Calculated properties

Task: estimate the r2SCAN result for Nb4O5 (space group I4/m).
Answer: cell volume V (Z = 2) 198.2 Å³

Q: What does HSE06 give for Hf2AgNi3Al2 (space group P-4m2)?
A: The cell volume V is 119.0 Å³, the number of formula units Z is 1 and the volume per atom is 14.87 Å³.

Q: What does r2SCAN give for LiMn2Al8 (space group Cm)?
A: The cell volume V is 326.3 Å³ and the number of atoms in the cell is 22.

Q: What does SevenNet-l3i5 (machine-learned potential) give for CuPt-ordered InGaP2?
A: The cell volume V (hexagonal axes) is 282.9 Å³ and the number of atoms in the cell is 12.

Q: What does PBEsol give for BaCdBiF (space group P4/nmm)?
A: The cell volume V is 206.5 Å³ and the number of formula units Z is 2.

Task: estimate the MACE-MPA-0 (machine-learned potential) result for MnCo (space group Pmma).
Answer: cell volume V (Z = 2) 42.23 Å³

Q: What does PBE+D3(BJ) give for WSeTe (space group P-6m2)?
A: The cell volume V is 131.0 Å³ and the number of formula units Z is 2.

Q: What does r2SCAN give for Ca3MgV2O9 (space group C2/c)?
A: The cell volume V is 665.4 Å³, the number of formula units Z is 4 and the volume per atom is 11.09 Å³.

Q: What does r²SCAN+rVV10 give for BiSc2Se5 (space group R-3m)?
A: The cell volume V (hexagonal axes) is 624.2 Å³, the number of formula units Z is 3 and the volume per atom is 26.01 Å³.

Task: estimate the PBE result for Mn3Fe3Sn2 (space group P-6m2).
Answer: cell volume V (8 atoms) 111.0 Å³

Task: estimate the r2SCAN result for In2GeTe (space group I-42d).
Answer: cell volume V (Z = 4) 524.1 Å³

Task: estimate the LDA result for Cd2SeTe (space group R-3m).
Answer: cell volume V (hexagonal axes, 12 atoms) 290.7 Å³

Q: What does PBEsol give for Hg7S2Te5 (space group R3m)?
A: The cell volume V (hexagonal axes, Z = 3) is 1335 Å³ and the volume per atom is 31.79 Å³.

Task: estimate the LAK result for Ge7Si2C3 (space group P3m1).
Answer: cell volume V (Z = 1) 206.9 Å³

Task: estimate the r2SCAN result for Cs2AgCuBr3Cl3 (space group Fmm2).
Answer: cell volume V 1192 Å³, number of atoms in the cell 40 and volume per atom 29.79 Å³

Task: estimate the r2SCAN result for NdZrSb (space group I4/mmm).
Answer: cell volume V 324.4 Å³, number of atoms in the cell 12 and volume per atom 27.03 Å³